DFT results

According to GGA-PBEsol, mercury zinc selenide (HgZn3Se4) (P-43m, cubic) has a wavenumber of the lowest-lying optical phonon at the Brillouin zone centre (negative if imaginary) of 37.31 cm-1 and a double refraction (ne − no) of 0.000.
According to GGA-PBEsol, Ta2Se3 (P21/m) (-1.2% biaxial strain in the (100) plane) has a wavenumber of the lowest-lying optical phonon at the Brillouin zone centre (negative if imaginary) of 81.53 cm-1.
According to GGA-PBEsol, intermetallic RuRhZnSn (F-43m, cubic) has a wavenumber of the lowest-lying optical phonon at the Brillouin zone centre (negative if imaginary) of 171.4 cm-1.
According to LDA, Ge2Bi2S5 (P-3m1) has a wavenumber of the lowest-lying optical phonon at the Brillouin zone centre (negative if imaginary) of -63.28 cm-1.
According to r²SCAN, Rb2Cd2F4BrCl (I4mm) (at 0.5 GPa) has a wavenumber of the lowest-lying optical phonon at the Brillouin zone centre (negative if imaginary) of 58.87 cm-1, a ⟨ε∞⟩ of 2.465, a directionally averaged long-wavelength refractive index of 1.570 and a double refraction (ne − no) of 0.054.
According to r2SCAN+D3(BJ), silver aluminum oxide (AgAlO2) (P6_3/mmc, hexagonal) has a wavenumber of the lowest-lying optical phonon at the Brillouin zone centre (negative if imaginary) of 45.07 cm-1, a ⟨ε∞⟩ of 5.323, a directionally averaged long-wavelength refractive index of 2.307 and a double refraction (ne − no) of -0.112.
According to r²SCAN, intermetallic Pd5Sn7 (I4mm, tetragonal) (-4.5% axial strain along [100] at fixed cross-section) has a wavenumber of the lowest-lying optical phonon at the Brillouin zone centre (negative if imaginary) of 55.79 cm-1.
At the LDA level, h-GaTe shows a wavenumber of the lowest-lying optical phonon at the Brillouin zone centre (negative if imaginary) of 23.19 cm-1.
At the r²SCAN level, CoNiAg (I4mm) shows a wavenumber of the lowest-lying optical phonon at the Brillouin zone centre (negative if imaginary) of 112.7 cm-1.
At the r²SCAN level, intermetallic Ag6Zn (C2/m, monoclinic) shows a wavenumber of the lowest-lying optical phonon at the Brillouin zone centre (negative if imaginary) of 63.69 cm-1.
According to SevenNet-l3i5 (machine-learned potential), intermetallic La3Au2 (I4/mmm, tetragonal) (remark: doubtful: it relaxed to a cell whose proportions differ from the given one's by over 8%) has a wavenumber of the lowest-lying optical phonon at the Brillouin zone centre (negative if imaginary) of 22.43 cm-1.
At the HSE06+D3 level, Sc2CF2 (R-3m, rhombohedral) (+1.5% biaxial strain parallel to (0001)) shows a wavenumber of the lowest-lying optical phonon at the Brillouin zone centre (negative if imaginary) of 172.8 cm-1.
According to PET-OMat-S (machine-learned potential), intermetallic GdAu2Mg (Fm-3m, cubic) has a wavenumber of the lowest-lying optical phonon at the Brillouin zone centre (negative if imaginary) of 55.81 cm-1.
According to r²SCAN, KHCl2 (R-3m, rhombohedral) (in the TlHCl2 lattice) has a wavenumber of the lowest-lying optical phonon at the Brillouin zone centre (negative if imaginary) of 60.09 cm-1, a ⟨ε∞⟩ of 2.000, a directionally averaged long-wavelength refractive index of 1.414 and a double refraction (ne − no) of 0.171.
According to GGA-PBEsol, intermetallic Sc2Zn2Sn (Cmmm, orthorhombic) has a wavenumber of the lowest-lying optical phonon at the Brillouin zone centre (negative if imaginary) of 83.55 cm-1.
According to r²SCAN, vanadium germanide (V5Ge) (Cmmm, orthorhombic) (pressure: 15 GPa) has a wavenumber of the lowest-lying optical phonon at the Brillouin zone centre (negative if imaginary) of 143.2 cm-1.